{"formula": "Zr₅Sn₃", "sg": "P6₃/mcm", "xc": "DFT (r2SCAN)", "isochoric heat capacity (50 K) [J/(mol K)]": 63.2, "isochoric heat capacity (100 K) [J/(mol K)]": 136.8, "isochoric heat capacity (200 K) [J/(mol K)]": 180.0, "isochoric heat capacity (298 K) [J/(mol K)]": 190.4, "isochoric heat capacity (600 K) [J/(mol K)]": 196.8, "isochoric heat capacity (1000 K) [J/(mol K)]": 198.4}
{"formula": "SrIrGa₃", "sg": "I4mm", "xc": "DFT (r2SCAN)", "energy above hull [meV/atom]": 44, "cohesive energy [eV/atom]": 4.05, "states at Fermi level [per eV per atom]": 0.47, "unenhanced Sommerfeld coefficient [mJ/(mol K²)]": 5.55, "density [g/cm³]": 7.99, "formation energy with spin-orbit coupling [eV/atom]": -0.553}
{"formula": "Fe₅GaGe₂", "sg": "I4/mmm", "xc": "DFT (r2SCAN)", "energy above hull [meV/atom]": 104, "cohesive energy [eV/atom]": 4.23, "states at Fermi level [per eV per atom]": 0.54, "unenhanced Sommerfeld coefficient [mJ/(mol K²)]": 10.16, "density [g/cm³]": 7.98}
{"formula": "Cs₃RbMn₂Cl₉", "sg": "P3̄m1", "xc": "r2SCAN+U+rVV10", "energy above hull [meV/atom]": 34, "states at Fermi level [per eV per atom]": 0.19, "unenhanced Sommerfeld coefficient [mJ/(mol K²)]": 6.8, "density [g/cm³]": 3.36}
{"formula": "TiPtP", "sg": "P6̄2m", "xc": "DFT (r2SCAN)", "energy above hull [meV/atom]": 82, "cohesive energy [eV/atom]": 5.59, "states at Fermi level [per eV per atom]": 0.66, "unenhanced Sommerfeld coefficient [mJ/(mol K²)]": 4.65, "density [g/cm³]": 10.42, "formation energy with spin-orbit coupling [eV/atom]": -0.994}
{"formula": "CsK8Br", "sg": "P3m1", "xc": "r2SCAN, harmonic", "remark": "relaxed again to a volume 8% larger than its try's", "ratio of the lowest phonon gap's upper edge to its lower (1 if there is no gap) by r2SCAN": 1, "zero-point energy by r2SCAN [meV per atom]": 10.0, "vibrational entropy at 298 K by r2SCAN [J/(mol K)]": 607}
{"formula": "Zr₂TaSi₂", "sg": "P4/mbm", "xc": "r2SCAN, harmonic, at constant volume", "harmonic heat capacity at 298 K by r2SCAN [J/(mol K)]": 110.5}
{"formula": "cubic Laves phase LaAl2", "sg": "Fd-3m", "xc": "r2SCAN, quasi-harmonic to first order, at constant pressure, with the electrons' part, if any", "heat capacity at constant pressure at 300 K by r2SCAN [J/(mol K)]": 72.3, "expt.": "heat capacity = 73.71 J/(mol K) (298 K)"}
{"formula": "Mg₃RhAl₃Ge₂", "sg": "P6̄2m", "xc": "DFT (r2SCAN)", "energy above hull [meV/atom]": 75, "cohesive energy [eV/atom]": 3.65, "states at Fermi level [per eV per atom]": 0.42, "unenhanced Sommerfeld coefficient [mJ/(mol K²)]": 8.82, "density [g/cm³]": 4.28}
{"formula": "AgCu₂MnS₄", "sg": "I4̄2m", "xc": "DFT (r2SCAN)", "energy above hull [meV/atom]": 66, "cohesive energy [eV/atom]": 3.63, "states at Fermi level [per eV per atom]": 0.47, "unenhanced Sommerfeld coefficient [mJ/(mol K²)]": 8.96, "density [g/cm³]": 4.58}
{"formula": "CaVF₄", "sg": "I4₁md", "xc": "r2SCAN+U", "vibrational entropy (50 K) [J/(mol K)]": 10.2, "vibrational entropy (100 K) [J/(mol K)]": 38.4, "vibrational entropy (200 K) [J/(mol K)]": 98.4, "vibrational entropy (298 K) [J/(mol K)]": 145.8, "vibrational entropy (600 K) [J/(mol K)]": 242.4, "vibrational entropy (1000 K) [J/(mol K)]": 316.8}
{"formula": "Si₂Se₃", "sg": "C2/m", "xc": "PET-MAD, harmonic, at constant volume, on a structure that the potential relaxed and DFT didn't", "harmonic heat capacity at 298 K by a learned potential [J/(mol K)]": 109.5}
{"formula": "Ca₂Rh₅InP₂", "sg": "P4/mbm", "xc": "DFT (r2SCAN)", "energy above hull [meV/atom]": 0.0, "cohesive energy [eV/atom]": 4.93, "states at Fermi level [per eV per atom]": 0.25, "unenhanced Sommerfeld coefficient [mJ/(mol K²)]": 5.9, "density [g/cm³]": 7.84}
{"formula": "ScHfRhIr", "sg": "F4̄3m", "xc": "DFT (r2SCAN)", "energy above hull [meV/atom]": 18, "cohesive energy [eV/atom]": 6.79, "states at Fermi level [per eV per atom]": 0.61, "unenhanced Sommerfeld coefficient [mJ/(mol K²)]": 5.76, "density [g/cm³]": 12.69, "formation energy with spin-orbit coupling [eV/atom]": -1.050}
{"formula": "La₃SiN", "sg": "Pnma", "xc": "r2SCAN+rVV10", "energy above hull [meV/atom]": 19, "cohesive energy [eV/atom]": 5.45, "states at Fermi level [per eV per atom]": 0.83, "unenhanced Sommerfeld coefficient [mJ/(mol K²)]": 9.80, "density [g/cm³]": 6.12}
{"formula": "VCo₆Ga₅", "sg": "Cmmm", "xc": "DFT (r2SCAN)", "energy above hull [meV/atom]": 10, "cohesive energy [eV/atom]": 4.16, "states at Fermi level [per eV per atom]": 0.35, "unenhanced Sommerfeld coefficient [mJ/(mol K²)]": 10.0, "density [g/cm³]": 8.89}
{"formula": "Ba₂Ag₂In₃", "sg": "C2/m", "xc": "DFT (r2SCAN)", "energy above hull [meV/atom]": 91, "cohesive energy [eV/atom]": 2.83, "states at Fermi level [per eV per atom]": 0.52, "unenhanced Sommerfeld coefficient [mJ/(mol K²)]": 8.61, "density [g/cm³]": 6.69}
{"formula": "BaRuZn₃", "sg": "Imma", "xc": "DFT (r2SCAN)", "energy above hull [meV/atom]": 5, "cohesive energy [eV/atom]": 2.74, "states at Fermi level [per eV per atom]": 0.32, "unenhanced Sommerfeld coefficient [mJ/(mol K²)]": 3.80, "density [g/cm³]": 6.50}
{"formula": "Pd4BiSe", "sg": "Imma", "xc": "DFT (r2SCAN)", "energy above hull [meV/atom]": 75, "cohesive energy [eV/atom]": 3.75, "states at Fermi level [per eV per atom]": 0.38, "unenhanced Sommerfeld coefficient [mJ/(mol K²)]": 5.34, "density [g/cm³]": 11.06, "formation energy with spin-orbit coupling [eV/atom]": -0.182}
{"formula": "amorphous La₂O₃-Nb₂O₅ (41 mol% Nb₂O₅, balance La₂O₃)", "xc": "r2SCAN+rVV10", "remark": "a learned potential made the glass", "vibrational entropy at 300 K [k_B per atom]": 2.79, "zero-point energy [meV/atom]": 60.6}
{"formula": "Mg₃Y₃RhAgAu", "sg": "P6̄", "xc": "PBEsol+DMFT", "electronic heat capacity coefficient γ [mJ/(mol K²)]": 19.089}
{"formula": "AuSb2Te", "sg": "R-3m", "xc": "r2SCAN+rVV10", "energy above hull [meV/atom]": 60, "cohesive energy [eV/atom]": 3.01, "states at Fermi level [per eV per atom]": 0.50, "unenhanced Sommerfeld coefficient [mJ/(mol K²)]": 4.76, "density [g/cm³]": 8.99, "formation energy with spin-orbit coupling [eV/atom]": -0.040}
{"formula": "BaZnSi", "sg": "P6₃/mmc", "xc": "DFT (r2SCAN)", "energy above hull [meV/atom]": 0.0, "cohesive energy [eV/atom]": 3.19, "states at Fermi level [per eV per atom]": 0.22, "unenhanced Sommerfeld coefficient [mJ/(mol K²)]": 1.53, "density [g/cm³]": 4.75}
{"formula": "TiCuSb", "sg": "I4/mmm", "case": "(001) surface, 6.7 Å film", "xc": "PBEsol+DMFT", "electronic heat capacity coefficient γ [mJ/(mol K²)]": 8.727}
{"formula": "La3Sn4", "sg": "Cmcm", "xc": "DFT (r2SCAN)", "energy above hull [meV/atom]": 0.0, "cohesive energy [eV/atom]": 4.41, "states at Fermi level [per eV per atom]": 0.40, "unenhanced Sommerfeld coefficient [mJ/(mol K²)]": 6.58, "density [g/cm³]": 6.75, "formation energy with spin-orbit coupling [eV/atom]": -0.865}
{"formula": "YPt₄Ga₂Al", "sg": "R3̄m", "xc": "DFT (r2SCAN)", "energy above hull [meV/atom]": 52, "cohesive energy [eV/atom]": 5.51, "states at Fermi level [per eV per atom]": 0.22, "unenhanced Sommerfeld coefficient [mJ/(mol K²)]": 4.08, "density [g/cm³]": 12.74, "formation energy with spin-orbit coupling [eV/atom]": -0.966}
{"formula": "Ba4IrAuBr2", "sg": "P2/m", "xc": "r2SCAN+rVV10", "energy above hull [meV/atom]": 28, "cohesive energy [eV/atom]": 4.12, "states at Fermi level [per eV per atom]": 0.66, "unenhanced Sommerfeld coefficient [mJ/(mol K²)]": 12.40, "density [g/cm³]": 6.37, "formation energy with spin-orbit coupling [eV/atom]": -1.189}
{"formula": "MoNiRu₂", "sg": "P4/mmm", "xc": "DFT (r2SCAN)", "energy above hull [meV/atom]": 49, "cohesive energy [eV/atom]": 5.72, "states at Fermi level [per eV per atom]": 0.56, "unenhanced Sommerfeld coefficient [mJ/(mol K²)]": 5.28, "density [g/cm³]": 11.2}
{"formula": "amorphous In₂O₃-SnO₂-WO₃ (27.7 mol% SnO₂ and 18.5 mol% WO₃, balance In₂O₃)", "xc": "r2SCAN+rVV10", "remark": "a learned potential made the glass", "vibrational entropy at 300 K [k_B per atom]": 2.61, "zero-point energy [meV/atom]": 64.1}
{"formula": "Cu₅Sn₄ in which platinum replaces 3 of 15 copper atoms", "xc": "DFT (r2SCAN)", "volume change on forming from the elements [%]": -6.58, "heat of formation [eV/atom]": -0.182, "energy above competing phases [eV/atom]": 0.016}
{"formula": "amorphous Se₄₁Ge₂₃Sb₁₈Te₁₈", "xc": "r2SCAN+rVV10", "remark": "a learned potential made the glass", "vibrational entropy at 300 K [k_B per atom]": 5.29, "zero-point energy [meV/atom]": 23.2}
{"formula": "Sr₂AuAs", "sg": "Fm3̄m", "xc": "DFT (PBEsol)", "lowest optical phonon at the zone centre (negative if imaginary) [cm⁻¹]": 63.00, "mean linear thermal expansion coefficient at 300 K [10⁻⁶/K]": 17.49, "mean Grüneisen parameter at 300 K": 1.655, "heat capacity at constant pressure at 300 K [J/(mol K)]": 100.44, "entropy at 298.15 K [J/(mol K)]": 190.44}